DFT results

Q: What does r2SCAN give for Ca9Ru2O9 [I4/mmm, tetragonal] (remark: the magnetic order is undecided)?
A: The magnetization M is 0.09 Bohr magnetons per atom.

Q: What does r²SCAN+rVV10 give for Pt3AlO8 [R-3m, rhombohedral]?
A: The magnetization M is 0.08 Bohr magnetons per atom.

Q: What does r²SCAN+U give for CuFeO3 [Pnma]?
A: The magnetization M is 0.00 Bohr magnetons per atom.

Q: What does r2SCAN give for Ag2Al6AsP3S4 [Pm, monoclinic]?
A: The magnetization M is 0.00 Bohr magnetons per atom.